Computed values

Q: What does PBEsol+D3 give for InAl2As3 (P3m1)?
A: The cell volume V is 147.4 Å³, the number of atoms in the cell is 6 and the volume per atom is 24.57 Å³.

Q: What does revTPSS give for CaPd2Sb (R-3m)?
A: The cell volume (hexagonal axes) is 252.3 Å³ and the number of atoms in the cell is 12.

Task: estimate the r2SCAN+D3(BJ) result for trigonal InGaSb2 (No. 156).
Answer: cell volume V 125.1 Å³ and number of formula units Z 1

Task: estimate the r2SCAN result for orthorhombic Ho3CrC3 (No. 63).
Answer: unit cell volume (28 atoms) 442.7 Å³ and volume per atom 15.81 Å³

Task: estimate the optB88-vdW result for HfSi2N4 (P21/m).
Answer: cell volume 173.2 Å³, number of formula units Z 2 and volume per atom 12.37 Å³

Q: What does r2SCAN give for cubic KBa3GeSe3 (No. 217)?
A: The conventional cell volume is 2325 Å³ and the number of formula units Z is 8.

Task: estimate the CHGNet 0.3.0+D3(BJ) (machine-learned potential) result for orthorhombic BiTaTe4 (No. 31).
Answer: unit cell volume (Z = 2) 357.8 Å³ and volume per atom 29.82 Å³

Q: What does PBEsol give for ZrRuSi (P21/m)?
A: The volume of the unit cell is 283.9 Å³ and the number of formula units Z is 6.